Ba4Po3S [Pm-3m, no. 221] | r2SCAN | volume of the conventional unit cell (8 atoms) 349.2 Å³